When lead monosulfide (No. 186) is calculated with r2SCAN+rVV10, the computed energy gap is 0.59 eV. As measured, PbS (phase not stated) has a band gap of 0.4 eV (298 K, depends on assumed effective masses, p-n junction measurements).
We ran HSE on ZrP2S7 (No. 70) and found that its computed energy gap is 2.51 eV.
We ran HSE06+D3 on (S12)(CO2) (C2/m) and found that its computed energy gap is 3.25 eV.
We ran HSE on MnIrBr6 (No. 12) and found that its computed energy gap is 0.00 eV.